Crystal, Space group, Case, Theory, Theoretical smallest valence-to-conduction band gap at the same k-point [eV]
LiCaCoH6, "F-43m, No. 216", "+2% (110) biaxial strain, out-of-plane dimension fixed", PBE0, 5.237